We ran r2SCAN+rVV10 on triclinic C₁₆H₂₂N₂O₅ in P1, No. 1 and found that its energy above hull is 141 meV/atom, its cohesive energy is 4.74 eV/atom and its density is 1.42 g/cm³.